Task: estimate the r²SCAN+rVV10 result for AlO0.6N0.6 glass (remark: a learned potential made the glass).
Answer: S_vib(300 K) 1.46 k_B per atom and phonon zero-point energy 93.4 meV per atom